Computed values

According to DFT (r2SCAN), Mg2ZnAsN (space group P4/mmm, tetragonal) has a unit cell volume of 72.45 Å³, a number of atoms in the cell of 5 and a volume per atom of 14.49 Å³. At the DFT (r2SCAN) level, Ca4Al (space group Ibam) shows a unit cell volume of 751.4 Å³, a number of formula units Z of 4 and a volume per atom of 37.57 Å³. At the HSEsol level, LiCaBr3Cl2 (space group P21, monoclinic) shows a unit cell volume (Z = 2) of 410.5 Å³ and a volume per atom of 29.32 Å³. According to DFT (r2SCAN), Ti2WPd (space group P4/mmm, tetragonal) has a unit cell volume (4 atoms) of 62.16 Å³ and a volume per atom of 15.54 Å³.